Within r2SCAN+U, scaled to measurement, Mg4Be6O(PO4)6 (space group P23, No. 195) is found to have an energy of Mn²⁺'s emission from r2SCAN+U of 2.49 eV.
Mg2TeO5 (space group C2/c, No. 15) was studied in r2SCAN+U, scaled to measurement (remark: relaxed in a mixed state, so perhaps too high), where its energy of Mn²⁺'s emission from r2SCAN+U equals 1.67 eV.
Within r2SCAN+U, scaled to measurement, Mg2Ge3O8 (space group P4_332, No. 212) is found to have an energy of Mn²⁺'s emission from r2SCAN+U of 2.40 eV.